At the r²SCAN level, KLu2FeO6 in R-3 shows an average volume per atom of 13.7 Å3/atom.
At the r²SCAN level, Ti4WC4N in R-3m shows an interband contribution to ε_2 at 0.5 eV of 74, an interband contribution to ε_2 at 0.75 eV of 39, an interband contribution to ε_2 at 1 eV of 23, an interband contribution to ε_2 at 1.25 eV of 14, an interband contribution to ε_2 at 1.5 eV of 9.9 and an interband contribution to ε_2 at 2 eV of 8.4.
At the r2SCAN+SOC level, the (11-20) surface of MgBeZn2Te4 in P3m1 (4.2 Å film) (remark: doubtful: it includes the strain energy of another functional's geometry) shows a surface energy of 0.23 J m-2.
At the r²SCAN level, KNa4H5 in C2/m shows an energy above the hull (EAH) of 26 meV per atom, an E_coh of 1.95 eV atom⁻¹ and a ρ_calc of 1.45 g/cc.